Calculated properties

[r2SCAN+rVV10] tetragonal In2TlBr2Cl in I4/mmm, #139: energy above the hull (EAH) = 75 meV/atom, atomisation energy per atom = 2.82 eV per atom, volumetric mass density = 5.11 g/cc, spin-orbit-corrected formation energy per atom = -0.796 eV per atom
[r2SCAN+rVV10] Bi2TeSeBr2 in P3m1: energy above the hull (EAH) = 9 meV/atom, atomisation energy per atom = 2.79 eV per atom, volumetric mass density = 6.51 g/cc, spin-orbit-corrected formation energy per atom = -0.497 eV per atom
[r2SCAN] triclinic LiNpO6As in P-1, #2: energy above the hull (EAH) = 0.0 meV/atom, atomisation energy per atom = 5.18 eV per atom, volumetric mass density = 5.36 g/cc, spin-orbit-corrected formation energy per atom = -2.318 eV per atom
[r2SCAN] cubic GaBe4Co in F-43m, #216: energy above the hull (EAH) = 0.0 meV/atom, atomisation energy per atom = 3.98 eV per atom, volumetric mass density = 5.20 g/cc
[r2SCAN+rVV10] trigonal YGdRb2Se4 in P-3m1, #164: energy above the hull (EAH) = 2 meV/atom, atomisation energy per atom = 4.66 eV per atom, volumetric mass density = 5.00 g/cc
[r2SCAN] Ra2Ag5CmS6 in C2/m: energy above the hull (EAH) = 0.0 meV/atom, atomisation energy per atom = 3.95 eV per atom, volumetric mass density = 7.00 g/cc, total moment μ_tot = 0.00 μB per formula unit, spin-orbit-corrected formation energy per atom = -1.177 eV per atom
[r2SCAN] rhombohedral TaAgF6 in R-3, #148: energy above the hull (EAH) = 6 meV/atom, atomisation energy per atom = 4.97 eV per atom, volumetric mass density = 5.16 g/cc, spin-orbit-corrected formation energy per atom = -2.957 eV per atom
[r2SCAN] LiV3O8 in P21/m: energy above the hull (EAH) = 0.0 meV/atom, atomisation energy per atom = 5.70 eV per atom, volumetric mass density = 3.55 g/cc
[r2SCAN+rVV10] monoclinic LaRb3Sb2Te6 in C2/m, #12: energy above the hull (EAH) = 10 meV/atom, atomisation energy per atom = 3.25 eV per atom, volumetric mass density = 5.09 g/cc, spin-orbit-corrected formation energy per atom = -0.967 eV per atom
[r2SCAN] tetragonal YNaTe4O10 in P4_2/nbc, #133: energy above the hull (EAH) = 0.0 meV/atom, atomisation energy per atom = 4.36 eV per atom, volumetric mass density = 4.79 g/cc, spin-orbit-corrected formation energy per atom = -1.676 eV per atom
[r2SCAN] orthorhombic CdGeAsP in I2_12_12_1, #24: energy above the hull (EAH) = 6 meV/atom, atomisation energy per atom = 2.96 eV per atom, volumetric mass density = 5.07 g/cc
[r2SCAN] rhombohedral La3PbO6 in R-3, #148: energy above the hull (EAH) = 45 meV/atom, atomisation energy per atom = 6.19 eV per atom, volumetric mass density = 6.63 g/cc, spin-orbit-corrected formation energy per atom = -2.999 eV per atom
[r2SCAN+rVV10] trigonal BiCsGeCl6 in P312, #149: energy above the hull (EAH) = 69 meV/atom, atomisation energy per atom = 3.07 eV per atom, volumetric mass density = 3.27 g/cc, spin-orbit-corrected formation energy per atom = -1.323 eV per atom
[r2SCAN+rVV10] triclinic C13H11Cl2NO4 in P-1, #2: energy above the hull (EAH) = 276 meV/atom, atomisation energy per atom = 4.96 eV per atom, volumetric mass density = 1.66 g/cc
[r2SCAN+U] Ba8CoNb6O24 in P-3m1: energy above the hull (EAH) = 0.0 meV/atom, volumetric mass density = 6.32 g/cc
[r2SCAN] orthorhombic Cu6Y2Ba4O13 in Fmmm, #69: energy above the hull (EAH) = 7 meV/atom, atomisation energy per atom = 5.16 eV per atom, volumetric mass density = 6.21 g/cc
[r2SCAN] monoclinic MoZrBaN4 in P2_1/m, #11: energy above the hull (EAH) = 63 meV/atom, atomisation energy per atom = 5.74 eV per atom, volumetric mass density = 5.35 g/cc
[r2SCAN] monoclinic ZnNaF4 in P2_1/c, #14: energy above the hull (EAH) = 19 meV/atom, atomisation energy per atom = 3.31 eV per atom, volumetric mass density = 3.62 g/cc
[r2SCAN+U+rVV10] C2H18MnN2O12S2 in P-1: energy above the hull (EAH) = 47 meV/atom, volumetric mass density = 2.01 g/cc
[r2SCAN+rVV10] monoclinic SnPb2CaCl8 in P2/m, #10: energy above the hull (EAH) = 61 meV/atom, atomisation energy per atom = 3.54 eV per atom, volumetric mass density = 3.93 g/cc, spin-orbit-corrected formation energy per atom = -1.621 eV per atom
[r2SCAN+rVV10] monoclinic Mg5GeBr12 in C2/m, #12: energy above the hull (EAH) = 6 meV/atom, atomisation energy per atom = 3.23 eV per atom, volumetric mass density = 3.94 g/cc
[r2SCAN+U] tetragonal FeLi6O4 in P4_2/nmc, #137: energy above the hull (EAH) = 37 meV/atom, volumetric mass density = 2.70 g/cc
[r2SCAN] orthorhombic Al2Ca3N4 in P2_12_12_1, #19: energy above the hull (EAH) = 0.0 meV/atom, atomisation energy per atom = 4.96 eV per atom, volumetric mass density = 3.12 g/cc [observed: Al2Ca3N4 (monoclinic, first polymorph): density = 3.097 g/cm³ (single crystal, calculated from X-ray cell)]
[r2SCAN+U] tetragonal VF3 in I4_1/a, #88: energy above the hull (EAH) = 15 meV/atom, volumetric mass density = 2.57 g/cc [observed: VF3 (rhombohedral, R-3c): density = 3360 kg/m³, or 3.36 g/cm³]
[r2SCAN] triclinic Ru4O3F9 in P1, #1: energy above the hull (EAH) = 4 meV/atom, atomisation energy per atom = 4.32 eV per atom, volumetric mass density = 5.35 g/cc
[r2SCAN+rVV10] monoclinic EuRbPS4 in P2_1/m, #11: energy above the hull (EAH) = 0.0 meV/atom, atomisation energy per atom = 4.09 eV per atom, volumetric mass density = 3.64 g/cc
[r2SCAN] ZrTi2Cu in Immm: energy above the hull (EAH) = 101 meV/atom, atomisation energy per atom = 4.73 eV per atom, volumetric mass density = 5.98 g/cc
[r2SCAN+U] orthorhombic PuMn2O6 in Pnnm, #58: energy above the hull (EAH) = 233 meV/atom, volumetric mass density = 6.74 g/cc
[r2SCAN] RbK3Zn2Sn2 in Pm: energy above the hull (EAH) = 2 meV/atom, atomisation energy per atom = 1.84 eV per atom, volumetric mass density = 3.25 g/cc, spin-orbit-corrected formation energy per atom = -0.245 eV per atom
[r2SCAN+rVV10] hexagonal Sr4OI6 in P6_3mc, #186: energy above the hull (EAH) = 0.0 meV/atom, atomisation energy per atom = 3.95 eV per atom, volumetric mass density = 4.90 g/cc, spin-orbit-corrected formation energy per atom = -2.174 eV per atom [observed: density = 4.94 g/cm³ (hexagonal, X-ray density)]
[r2SCAN] orthorhombic ZrScLiS4 in Imma, #74: energy above the hull (EAH) = 0.0 meV/atom, atomisation energy per atom = 5.23 eV per atom, volumetric mass density = 3.00 g/cc
[r2SCAN+U] monoclinic NiZnAs2O7 in P2_1/c, #14: energy above the hull (EAH) = 21 meV/atom, volumetric mass density = 4.82 g/cc